Computed values

Ca2Rh3As2 (C2/m) | DFT-r2SCAN | states at the Fermi level per eV per atom of its element (Ca 3d): 0.26 | states at the Fermi level per eV per atom of its element (Rh 4d): 0.77 | states at the Fermi level per eV per atom of its element (As 4s): 0.025 | states at the Fermi level per eV per atom of its element (As 4p): 0.43
PdPt3Te8 (C2/m) | r2SCAN+rVV10 | states at the Fermi level per eV per atom of its element (Pd 4d): 0.48 | states at the Fermi level per eV per atom of its element (Pt 5d): 0.27 | states at the Fermi level per eV per atom of its element (Te 5s): 0.035 | states at the Fermi level per eV per atom of its element (Te 5p): 0.41
BaSrCuGe3 (Fmmm) | DFT-r2SCAN | states at the Fermi level per eV per atom of its element (Ba 5d): 0.16 | states at the Fermi level per eV per atom of its element (Sr 4d): 0.18 | states at the Fermi level per eV per atom of its element (Cu 3d): 0.044 | states at the Fermi level per eV per atom of its element (Ge 4s): 0.004 | states at the Fermi level per eV per atom of its element (Ge 4p): 0.15
Ca2Au3Ga (Cm) | DFT-r2SCAN | states at the Fermi level per eV per atom of its element (Ca 3d): 0.38 | states at the Fermi level per eV per atom of its element (Au 5d): 0.083 | states at the Fermi level per eV per atom of its element (Ga 4s): 0.056 | states at the Fermi level per eV per atom of its element (Ga 4p): 1.13
TaW (Cmme) | DFT-r2SCAN | states at the Fermi level per eV per atom of its element (Ta 5d): 0.72 | states at the Fermi level per eV per atom of its element (W 5d): 0.42
Cr4MnAl (P4/mmm) | DFT-r2SCAN | states at the Fermi level per eV per atom of its element (Cr 3d): 0.45 | states at the Fermi level per eV per atom of its element (Mn 3d): 0.36 | states at the Fermi level per eV per atom of its element (Al 3p): 0.070
MgCr2Pd9 (P4/mmm) | DFT-r2SCAN | states at the Fermi level per eV per atom of its element (Cr 3d): 1.44 | states at the Fermi level per eV per atom of its element (Pd 4d): 1.08
CaAuGe2 (Cmcm) | DFT-r2SCAN | states at the Fermi level per eV per atom of its element (Ca 3d): 0.22 | states at the Fermi level per eV per atom of its element (Au 5d): 0.085 | states at the Fermi level per eV per atom of its element (Ge 4s): 0.060 | states at the Fermi level per eV per atom of its element (Ge 4p): 0.29
CoIrZn (I4mm) | DFT-r2SCAN | states at the Fermi level per eV per atom of its element (Co 3d): 0.48 | states at the Fermi level per eV per atom of its element (Ir 5d): 0.40 | states at the Fermi level per eV per atom of its element (Zn 3d): 0.014
CuPtTe4 (P2/m) | r2SCAN+rVV10 | states at the Fermi level per eV per atom of its element (Cu 3d): 0.26 | states at the Fermi level per eV per atom of its element (Pt 5d): 0.25 | states at the Fermi level per eV per atom of its element (Te 5s): 0.023 | states at the Fermi level per eV per atom of its element (Te 5p): 0.54
MgRhZn (Amm2) | DFT-r2SCAN | states at the Fermi level per eV per atom of its element (Rh 4d): 0.24 | states at the Fermi level per eV per atom of its element (Zn 3d): 0.007
HoB2 (P6/mmm) | DFT-r2SCAN | states at the Fermi level per eV per atom of its element (Ho 5d): 0.53 | states at the Fermi level per eV per atom of its element (B 2p): 0.14